First-principles data

Pd$_2$AgZn$_9$ [P4/mmm] by r²SCAN -> 400–700 nm absorption cross section per volume of a sphere in water in the small-particle limit 18 μm²/μm³, 700–1350 nm absorption cross section per volume of a sphere in water in the small-particle limit 2.6 μm²/μm³
HfTiMoZn [P4mm] by r²SCAN -> 400–700 nm absorption cross section per volume of a sphere in water in the small-particle limit 11 μm²/μm³, 700–1350 nm absorption cross section per volume of a sphere in water in the small-particle limit 5.9 μm²/μm³
ZrNiAl-type ErPdAl by r²SCAN -> 400–700 nm absorption cross section per volume of a sphere in water in the small-particle limit 19 μm²/μm³, 700–1350 nm absorption cross section per volume of a sphere in water in the small-particle limit 6.9 μm²/μm³
YPtZn2 [Cmcm] by r²SCAN -> 400–700 nm absorption cross section per volume of a sphere in water in the small-particle limit 21 μm²/μm³, 700–1350 nm absorption cross section per volume of a sphere in water in the small-particle limit 4.8 μm²/μm³
BaPdBi [P-6m2] by r²SCAN+rVV10 -> 400–700 nm absorption cross section per volume of a sphere in water in the small-particle limit 24 μm²/μm³, 700–1350 nm absorption cross section per volume of a sphere in water in the small-particle limit 8.3 μm²/μm³
YScMg$_4$Zn$_2$ [P-4m2] by r²SCAN -> 400–700 nm absorption cross section per volume of a sphere in water in the small-particle limit 15 μm²/μm³, 700–1350 nm absorption cross section per volume of a sphere in water in the small-particle limit 5.4 μm²/μm³